Calculations on RbLa2Mn2O7 (I4/mmm) with r2SCAN+U yield a cell volume V (Z = 2) of 310.6 Å³.
Calculations on Nb₃SnS₅Se₃ (P3m1) with GFN1-xTB (tight binding) (remark: doubtful: it relaxed to a cell whose proportions differ from the given one's by over 8%) yield a cell volume V of 204.3 Å³ and a number of formula units Z of 1.
Calculations on InAlPAs (Pmm2) with BEEF-vdW yield a cell volume V of 100.2 Å³, a number of atoms in the cell of 4 and a volume per atom of 25.05 Å³.
Calculations on PtAg₃ (Pm3̄m) with r²SCAN yield a cell volume V (Z = 1) of 66.52 Å³ and a volume per atom of 16.63 Å³.
Calculations on Ag₂Ga₂S₃Te (C2) with LDA yield a cell volume V of 358.4 Å³, a number of formula units Z of 2 and a volume per atom of 22.40 Å³.
With r²SCAN, we obtain for ZrTi₃C₂ (R3̄m) a cell volume V (hexagonal axes) of 518.0 Å³ and a number of atoms in the cell of 36.
Calculations on BaCaTi2O6 (Imm2) with rigid-ion Morse (force field) (remark: doubtful) yield a cell volume V (20 atoms) of 243.2 Å³.
Calculations on ZnPb₄S₄Se (P1) with PBEsol yield a cell volume V of 249.1 Å³, a number of formula units Z of 1 and a volume per atom of 24.91 Å³.
Calculations on YCu₃Ga₂ (Cmmm) with LDA yield a cell volume V of 176.5 Å³, a number of formula units Z of 2 and a volume per atom of 14.71 Å³.
With TPSS, we obtain for rock-salt NaI a cell volume V of 275.7 Å³, a number of atoms in the cell of 8 and a volume per atom of 34.47 Å³.
With AM05, we obtain for KNbO₃ (Amm2) a cell volume V of 129.4 Å³ and a number of atoms in the cell of 10.
Calculations on Ag₃ClBr₂ (P6̄m2) with PET-OMat-S (machine-learned potential) yield a cell volume V of 145.7 Å³ and a number of atoms in the cell of 6.
With r2SCAN+rVV10, we obtain for Mg7Hg6ReTe14 (R3) a cell volume V (hexagonal axes) of 2841 Å³, a number of atoms in the cell of 84 and a volume per atom of 33.82 Å³.
With rev-vdW-DF2, we obtain for B1 InN a cell volume V (8 atoms) of 102.7 Å³.
Calculations on GeHfSiO₆ (P2) with PBE yield a cell volume V (Z = 1) of 166.2 Å³.
Calculations on In₄TeSeS₂ (Fmm2) with SevenNet-0 (machine-learned potential) yield a cell volume V (32 atoms) of 956.7 Å³.
Calculations on Sc₂IrAg (P4/mmm) with HISS+SOC yield a cell volume V (Z = 1) of 71.69 Å³ and a volume per atom of 17.92 Å³.
With r²SCAN, we obtain for La3Mg3Pd2Pt (P-62m) a cell volume V of 214.9 Å³ and a number of formula units Z of 1.
Calculations on PrSmThAl₄ (Imm2) with r²SCAN yield a cell volume V of 362.9 Å³ and a number of formula units Z of 2.
Calculations on GeSi3O8 (C2/m) with SevenNet-0+D3(BJ) (machine-learned potential) yield a cell volume V (24 atoms) of 199.0 Å³.
Calculations on K₂InBiI₆ (R3̄) with r²SCAN yield a cell volume V (hexagonal axes, Z = 3) of 1428 Å³.
Calculations on Hf₂N₂O (I4/mmm) with r²SCAN (remark: doubtful: two programs disagree under PBEsol) yield a cell volume V (Z = 2) of 171.5 Å³.
With r2SCAN+rVV10, we obtain for TeSe (P1) a cell volume V of 181.0 Å³, a number of formula units Z of 3 and a volume per atom of 30.16 Å³.
Calculations on Sc2TaNbSe8 (C2) with HSE06 yield a cell volume V of 551.2 Å³ and a number of formula units Z of 2.